Within r²SCAN, Zr3CoAl3Si2 [P-62m] is found to have a CIELAB lightness L* of 77, a CIE 1976 a* coordinate of 1, a b* of 1 and a C*_ab of 1.